Computed values

OFR2 gives NbO (P-6m2) a unit cell volume (2 atoms) of 22.01 Å³ and a volume per atom of 11.01 Å³.

rVV10 predicts that Al2B2N3P (P-6m2) has a cell volume V (8 atoms) of 126.0 Å³.

LDA gives AgPd2Sn (F-43m) a volume of the unit cell (16 atoms) of 254.9 Å³ and a volume per atom of 15.93 Å³.

PBE+U predicts that Li2TlVO4 (P2/c) has a unit cell volume (16 atoms) of 177.9 Å³.

r²SCAN predicts that PdPuO4 (P21/c) has a unit cell volume (12 atoms) of 160.9 Å³ and a volume per atom of 13.41 Å³.

r²SCAN+rVV10 predicts that AgBiF4 (I41/amd) has a unit cell volume of 357.4 Å³ and a number of formula units Z of 4.

LDA predicts that MoIr2Al (P4/mmm) has a unit-cell volume of 54.92 Å³ and a number of atoms in the cell of 4.

GGA-PBEsol predicts that Au4Ag2Li3 (C2/m) has a cell volume V (18 atoms) of 284.6 Å³.